Calculated properties

Calculations on an O vacancy in Sc$_2$O$_2$S [P6$_3$/mmc] with r2SCAN with HSE06 band edges (remark: further charges may be stable) yield an unpaired-electron count n$_{unp}$ at a net charge of +2 of 0.00, an unpaired-electron count n$_{unp}$ at a net charge of +1 of 1 and an unpaired-electron count n$_{unp}$ at a net charge of 0 of 0.00.
With r²SCAN, we obtain for MgNi$_2$In$_2$ [P-3m1] a volume of 17.1 Å³/atom.
With r2SCAN+rVV10, we obtain for Ra$_3$ThS$_7$ [Imm2] a conduction-band density-of-states effective mass of 1.7 m₀, an effective density of states in the conduction band at room temperature of 5.8e+19 cm⁻³, a splitting between the lowest and second-lowest conduction bands of 0.52 eV, a hole mass of 2.1 m₀, a hole DOS effective mass of 2.4 m₀ and a valence band effective density of states N$_v$ at room temperature of 9.4e+19 cm⁻³.
With r2SCAN+rVV10, we obtain for NpPuBr5 [P21/m] a Np-site μ$_{spin}$ magnitude (incl. SOC) of 3.78 μ_B, a Pu-site μ$_{spin}$ magnitude (incl. SOC) of 5.02 μ_B and a total spin mag. moment incl. SO coupling of 9.73 μB per formula unit.
Calculations on Zn$_2$As$_2$O$_7$ [C2/c] with r²SCAN yield a shear modulus of elasticity of 38 GPa and an elastic modulus (E) of 96 GPa.
With r²SCAN, we obtain for CdNpVO$_6$ [C2/c] a hole mass along the a-axis of 27 m₀.
Calculations on K$_3$MnSc$_3$Se$_8$ [R-3m] with r2SCAN+rVV10 shifted to the HSE06 gap yield a n$_{⊥c}$ (λ = 589 nm) of 2.80 and a n (E ∥ c, λ = 589 nm) of 2.59.
Calculations on ScInS$_3$ [Cmc2$_1$] with DD-RSH-CAM with spin-orbit coupling yield a calculated band gap of 3.38 eV.
With r2SCAN+rVV10, we obtain for NaAg$_2$Np$_3$S$_8$ [R3m] a volume of 24.7 Å³/atom.
Calculations on Fe(PO$_4$)F [C2/c] (absolute temperature 300 K) with r2SCAN+U yield a median heat-carrier speed in the least thermally conductive direction of 1.7 km/s and a median lifetime of heat-carrying phonons along the direction of lowest thermal conductivity of 2.9 ps.
With r2SCAN+U, we obtain for Mg$_2$MnPuO$_6$ [R3] a Mn-site μ$_{spin}$ magnitude (incl. SOC) of 2.89 μ_B, a Pu-site μ$_{spin}$ magnitude (incl. SOC) of 3.26 μ_B and a total spin mag. moment incl. SO coupling of 6.84 μB per formula unit.
Calculations on Sr$_2$YAlO$_5$ [P4/mmm] with r²SCAN yield a volume of 13.2 Å³/atom.
Calculations on BaNi4Ga6 [P-6m2] with r²SCAN yield an unscreened plasma energy of the conduction electrons of 4.57 eV, a minimum unscreened plasma energy over polarizations of 3.13 eV, a lowest plasmon energy of 12.68 eV, a localized surface plasmon resonance quality factor −ε$_1$/ε$_2$ at 633 nm of 0.58, an absorptance averaged over the solar spectrum in the opaque limit of 36 % and a visible transmittance T$_{vis}$ at a film thickness of 10 nm of 30 %.
Calculations on NiSiAsO [P4/nmm] with r²SCAN yield a net magnetization of 0.00 μ_B/atom.
With r²SCAN, we obtain for LaSeS [P4bm] a net magnetization of 0.00 μ_B/atom.
With PET-OMat-S (machine-learned potential), we obtain for Ga2In5As2Sb5 [R3m] (remark: without LO-TO splitting) a highest-frequency Γ mode without LO–TO splitting of 228 cm^-1.